| Compound | Symmetry | Method | Result |
|---|---|---|---|
| ordered CaMgSn₀.₅Ge₀.₅ | Imma, orthorhombic | MACE-MPA-0 (machine-learned potential) | unit cell volume (24 atoms) 615.3 Å³; volume per atom 25.64 Å³ |
| Pt3Se4 | R-3m | r²SCAN | volume of the conventional unit cell (hexagonal axes, 21 atoms) 435.8 Å³ |
| InGaPSb | R3m | PET-OMAD-S (machine-learned potential) | unit cell volume (hexagonal axes) 322.7 Å³; number of formula units Z 3 |
| Pt₂Ba | Fd-3m, cubic | GGA-PBE | conventional cell volume (24 atoms) 525.1 Å³ |